Simulation summary

At the r2SCAN+U level, Ca₃Fe₂W₂O₁₂ [R3m, no. 160] shows an electrons per atom (filled shells, Fe 3d) of 5.6, a band centre from the valence band top (filled shells, Fe 3d) of -5.60 eV, an electrons per atom (filled shells, W 5d) of 3.0, a band centre from the valence band top (filled shells, W 5d) of -4.70 eV, an electrons per atom (filled shells, O 2p) of 5.1 and a band centre from the valence band top (filled shells, O 2p) of -2.68 eV.
According to DFT-r2SCAN, Ca₂Pd₃CuAl₄ [P4̄m2, no. 115] has an electrons per atom (filled shells, Pd 4d) of 9.4, a band centre from the Fermi level (filled shells, Pd 4d) of -3.80 eV, an electrons per atom (filled shells, Cu 3d) of 9.8, a band centre from the Fermi level (filled shells, Cu 3d) of -3.45 eV, an electrons per atom (filled shells, Al 3p) of 2.4 and a band centre from the Fermi level (filled shells, Al 3p) of -2.82 eV.
At the DFT-r2SCAN level, BaIn₃Sn [Imm2, no. 44] shows an electrons per atom (filled shells, Sn 5s) of 1.3, a band centre from the Fermi level (filled shells, Sn 5s) of -7.77 eV, an electrons per atom (filled shells, Sn 5p) of 2.9 and a band centre from the Fermi level (filled shells, Sn 5p) of -2.97 eV.
According to DFT-r2SCAN, SrPdIn2 [Cmcm] has an electrons per atom (filled shells, Pd 4d) of 9.4, a band centre from the Fermi level (filled shells, Pd 4d) of -3.17 eV, an electrons per atom (filled shells, In 5s) of 1.3, a band centre from the Fermi level (filled shells, In 5s) of -5.60 eV, an electrons per atom (filled shells, In 5p) of 2.3 and a band centre from the Fermi level (filled shells, In 5p) of -2.48 eV.